First-principles data

r2SCAN+rVV10 run on triclinic C8H24Cu5N34 (space group No. 2) finished: calculated electronic band gap = 0.94 eV
DFT-HSE06 run on calcite-type CdCO3, under an applied pressure of 1.5 GPa finished: calculated electronic band gap = 4.54 eV
r2SCAN+rVV10 run on tetragonal Na4VS4 (space group No. 121) finished: calculated electronic band gap = 0.39 eV
DFT-HSE06 run on monoclinic SrMg3Si4O12 (space group No. 5) finished: calculated electronic band gap = 6.55 eV
HSEsol run on monoclinic FeTe2O5Br (space group No. 14) finished: calculated electronic band gap = 2.88 eV
DFT-HSE06 run on MgHgSn2P4 (space group I-4) finished: calculated electronic band gap = 1.35 eV
PBE0@PBE run on tetragonal Sn2OF2 (space group No. 137) finished: calculated electronic band gap = 3.48 eV
r2SCAN+rVV10 run on monoclinic TlAgHgTe2 (space group No. 12) finished: calculated electronic band gap = 0.45 eV
DFT-HSE06 run on trigonal Ta2W3Ru4 (space group No. 164) finished: calculated electronic band gap = 0.00 eV
DFT-HSE06 run on orthorhombic Pr2NBrCl2 (space group No. 72) (remark: 4f levels left out) finished: calculated electronic band gap = 4.09 eV
r2SCAN0 run on triclinic Cd2Mg3ZnS6 (space group No. 1) finished: calculated electronic band gap = 4.34 eV
DD-RSH-CAM+SOC run on monoclinic K2TeSOF4 (space group No. 8), keeping the Rb2TeSOF4 lattice finished: calculated electronic band gap = 5.95 eV
DFT-HSE06 run on orthorhombic U3O6S2 (space group No. 38) finished: calculated electronic band gap = 1.45 eV
AM05 run on orthorhombic CaGa2Se2Te2 (space group No. 66) finished: calculated electronic band gap = 0.99 eV
DFT-HSE06 run on monoclinic TlCuTiSe3 (space group No. 11) finished: calculated electronic band gap = 0.93 eV
DFT (LDA) run on (1 0 0) monoclinic BaSnNb2O8 surface (space group No. 12), 9.0 Å thick film finished: calculated electronic band gap = 1.46 eV